DFT results

crystal & space group & system & method & remark & result \\
\hline
scheelite-type TcKO$_4$ & I4$_1$/a, tetragonal & Ba$_{K}$ center & r2SCAN with HSE06 band edges & further charges may be stable; Its formation energy is below zero at every Fermi level, so either the crystal takes up this defect in bulk, or a competing phase that would limit it isn't listed & zero-phonon line for hole capture in charge state 0 3.33 eV; Franck-Condon shift d$_{FC}$ for capture of a hole by a center of charge 0 0.86 eV; ⟨ħω⟩ (h⁺ capture, initial q = 0) 82 meV; lower limit of the Huang-Rhys parameter for hole capture at q = 0 10.5; crossing-point barrier for nonradiative multiphonon hole capture by the center in charge state 0 1.79 eV; emission maximum assuming radiative hole capture by a center of charge 0 2.47 eV \\
KCa4(BO3)3 & Ama2 & O vacancy, site 4b at 0.25 0.03 0.59 & r2SCAN with HSE06 band edges & further charges may be stable & zero-phonon line for hole capture in charge state 0 3.64 eV; Franck-Condon shift d$_{FC}$ for capture of a hole by a center of charge 0 1.45 eV; ⟨ħω⟩ (h⁺ capture, initial q = 0) 87 meV; lower limit of the Huang-Rhys parameter for hole capture at q = 0 16.7; crossing-point barrier for nonradiative multiphonon hole capture by the center in charge state 0 0.82 eV; emission maximum assuming radiative hole capture by a center of charge 0 2.19 eV \\
Ruddlesden-Popper HfSr$_2$O$_4$ & I4/mmm, tetragonal & Li$_{Sr}$ center & r2SCAN with HSE06 band edges & The perfect crystal gains by a distortion that a defect or a carrier set off in another calculation, so it is probably unstable at 0 K, and these numbers are for the undistorted form & no-phonon line energy for electron trapping by the defect in charge state 0 4.12 eV; Franck–Condon shift for electron capture at charge 0 1.34 eV; average vibrational quantum for electron capture by a centre of charge 0 50 meV; classical CC-diagram barrier to nonradiative electron trapping by a defect of charge 0 1.44 eV; PL band maximum ħω_max for radiative capture of a CBM electron in charge state 0 2.78 eV; PL FWHM (300 K, electron capture, initial charge 0) 0.70 eV \\
Hf3ZrO8 & P1 & O vacancy, site 1a at 0.34 0.64 0.6 & r2SCAN with HSE06 band edges & further charges may be stable & zero-phonon line for hole capture in charge state +1 3.52 eV; Franck-Condon shift d$_{FC}$ for capture of a hole by a center of charge +1 1.04 eV; ⟨ħω⟩ (h⁺ capture, initial q = +1) 51 meV; lower limit of the Huang-Rhys parameter for hole capture at q = +1 20.6; crossing-point barrier for nonradiative multiphonon hole capture by the center in charge state +1 1.47 eV; emission maximum assuming radiative hole capture by a center of charge +1 2.48 eV \\
In$_5$RbS$_8$ & C2/m, monoclinic & In$_{i}$ center & r2SCAN with HSE06 band edges & further charges may be stable & zero-phonon line for hole capture in charge state +1 1.67 eV; Franck-Condon shift d$_{FC}$ for capture of a hole by a center of charge +1 0.47 eV; ⟨ħω⟩ (h⁺ capture, initial q = +1) 28 meV; lower limit of the Huang-Rhys parameter for hole capture at q = +1 16.5; crossing-point barrier for nonradiative multiphonon hole capture by the center in charge state +1 0.76 eV; emission maximum assuming radiative hole capture by a center of charge +1 1.20 eV \\
CsAgO & I4/mmm & F on O's site & r2SCAN+rVV10 with HSE06 band edges & - & zero-phonon line for hole capture in charge state 0 1.81 eV; Franck-Condon shift d$_{FC}$ for capture of a hole by a center of charge 0 0.82 eV; ⟨ħω⟩ (h⁺ capture, initial q = 0) 29 meV; lower limit of the Huang-Rhys parameter for hole capture at q = 0 28.0; crossing-point barrier for nonradiative multiphonon hole capture by the center in charge state 0 0.30 eV; emission maximum assuming radiative hole capture by a center of charge 0 0.99 eV \\
Y$_2$MoO$_{12}$Se$_3$ & P$\bar{1}$, triclinic & F$_{O}$ center, Wyck. 2i, x/a = 0.08, y/b = 0.6, z/c = 0.38 & r2SCAN with HSE06 band edges & - & zero-phonon line for hole capture in charge state 0 3.01 eV; Franck-Condon shift d$_{FC}$ for capture of a hole by a center of charge 0 1.36 eV; ⟨ħω⟩ (h⁺ capture, initial q = 0) 55 meV; lower limit of the Huang-Rhys parameter for hole capture at q = 0 24.8; crossing-point barrier for nonradiative multiphonon hole capture by the center in charge state 0 0.50 eV; emission maximum assuming radiative hole capture by a center of charge 0 1.65 eV \\
ZnBa$_2$O$_3$ & C2/c, monoclinic & v$_{O}$ center, at (0, 0.0, 0.25) on a 4e lattice site & r2SCAN with HSE06 band edges & further charges may be stable & no-phonon line energy for electron trapping by the defect in charge state +2 2.22 eV; Franck–Condon shift for electron capture at charge +2 1.01 eV; average vibrational quantum for electron capture by a centre of charge +2 40 meV; lower bound on the Huang–Rhys factor S for electron capture in charge state +2 25.2; classical CC-diagram barrier to nonradiative electron trapping by a defect of charge +2 0.36 eV; PL band maximum ħω_max for radiative capture of a CBM electron in charge state +2 1.21 eV \\
LaCN$_2$Cl & P2$_1$/m, monoclinic & Cl$_{N}$ center, at (0.12, 0.25, 0.88) on a 2e lattice site & r2SCAN with HSE06 band edges & further charges may be stable & zero-phonon line for hole capture in charge state -2 3.23 eV; Franck-Condon shift d$_{FC}$ for capture of a hole by a center of charge -2 0.80 eV; ⟨ħω⟩ (h⁺ capture, initial q = -2) 102 meV; crossing-point barrier for nonradiative multiphonon hole capture by the center in charge state -2 1.85 eV; emission maximum assuming radiative hole capture by a center of charge -2 2.43 eV; PL FWHM (300 K, hole capture, initial charge -2) 0.69 eV \\
sodalite-type Mg$_4$P$_6$N$_{12}$S & - & v$_{N}$ center & r2SCAN with HSE06 band edges & - & no-phonon line energy for electron trapping by the defect in charge state +1 3.21 eV; Franck–Condon shift for electron capture at charge +1 1.73 eV; average vibrational quantum for electron capture by a centre of charge +1 61 meV; lower bound on the Huang–Rhys factor S for electron capture in charge state +1 28.5; classical CC-diagram barrier to nonradiative electron trapping by a defect of charge +1 0.32 eV; PL band maximum ħω_max for radiative capture of a CBM electron in charge state +1 1.48 eV \\
VScO$_4$ & Cmcm, orthorhombic & Va$_{O}$ center, Wyckoff site 8f, x = 0, y = 0.24, z = 0.04 & r2SCAN with HSE06 band edges & further charges may be stable & no-phonon line energy for electron trapping by the defect in charge state +2 2.37 eV; classical CC-diagram barrier to nonradiative electron trapping by a defect of charge +2 0.10 eV \\
ZnSrO$_2$ & Pnma, orthorhombic & Li$_{Zn}$ center & r2SCAN with HSE06 band edges & further charges may be stable & no-phonon line energy for electron trapping by the defect in charge state 0 3.09 eV; Franck–Condon shift for electron capture at charge 0 0.69 eV; average vibrational quantum for electron capture by a centre of charge 0 55 meV; lower bound on the Huang–Rhys factor S for electron capture in charge state 0 12.6; classical CC-diagram barrier to nonradiative electron trapping by a defect of charge 0 2.08 eV; PL band maximum ħω_max for radiative capture of a CBM electron in charge state 0 2.40 eV \\
TiBa$_4$Sb$_4$ & P4$_2$/nmc, tetragonal & Sm$_{Ba}$ center & r2SCAN+rVV10 with HSE06 band edges & - & zero-phonon line for hole capture in charge state 0 0.80 eV; Franck-Condon shift d$_{FC}$ for capture of a hole by a center of charge 0 0.17 eV; ⟨ħω⟩ (h⁺ capture, initial q = 0) 18 meV; emission maximum assuming radiative hole capture by a center of charge 0 0.63 eV \\
AlGaAg$_2$S$_4$ & I$\bar{4}$, tetragonal & Cr$_{Ga}$ center & r2SCAN with HSE06 band edges & - & no-phonon line energy for electron trapping by the defect in charge state +1 1.81 eV; Franck–Condon shift for electron capture at charge +1 0.35 eV; average vibrational quantum for electron capture by a centre of charge +1 38 meV; lower bound on the Huang–Rhys factor S for electron capture in charge state +1 9.2; classical CC-diagram barrier to nonradiative electron trapping by a defect of charge +1 1.53 eV; PL band maximum ħω_max for radiative capture of a CBM electron in charge state +1 1.46 eV \\
2H-WSe$_2$ & P6$_3$/mmc, hexagonal & Sc$_{W}$ center & hybrid DFT (HSE06) & further charges may be stable & no-phonon line energy for electron trapping by the defect in charge state 0 1.06 eV; Franck–Condon shift for electron capture at charge 0 0.02 eV; PL band maximum ħω_max for radiative capture of a CBM electron in charge state 0 1.04 eV; PL FWHM (300 K, electron capture, initial charge 0) 0.08 eV \\
α-SrCN2 & Pnma & Na on Sr's site & r2SCAN with HSE06 band edges & further charges may be stable & no-phonon line energy for electron trapping by the defect in charge state 0 3.57 eV; Franck–Condon shift for electron capture at charge 0 0.89 eV; average vibrational quantum for electron capture by a centre of charge 0 49 meV; lower bound on the Huang–Rhys factor S for electron capture in charge state 0 18.1; classical CC-diagram barrier to nonradiative electron trapping by a defect of charge 0 2.03 eV; PL band maximum ħω_max for radiative capture of a CBM electron in charge state 0 2.68 eV \\